SrAl (Cmcm)
functional: DFT (PBEsol)
wavenumber of the lowest-lying optical phonon at the Brillouin zone centre (negative if imaginary): 92.06 cm^-1